Simulation summary

* ZnCrN2 (Pna21): r2SCAN meta-GGA electric field gradient Vzz at Zn -0.63 ×10²¹ V/m², ηQ(Zn) 0.42, magnitude of the Zn quadrupole coupling constant 1.85 MHz, maximum zinc nuclear quadrupole resonance (NQR) frequency 0.539 MHz, electric field gradient Vzz at Cr 1.29 ×10²¹ V/m², ηQ(Cr) 0.66
* NiSi2 on Si(100), with Mg segregation: r2SCAN meta-GGA interfacial energy γ 0.44 J m-2
* Zn4Cu4Ir (#139): r2SCAN meta-GGA magnitude of the Zn quadrupole coupling constant 8.12 MHz, maximum zinc nuclear quadrupole resonance (NQR) frequency 2.16 MHz
* Hf2RhGa3 (Cm): r2SCAN meta-GGA mean Bader basin volume V_Bader of Hf 14.8 Å³, mean Bader basin volume V_Bader of Rh 20.9 Å³, mean Bader basin volume V_Bader of Ga 16.9 Å³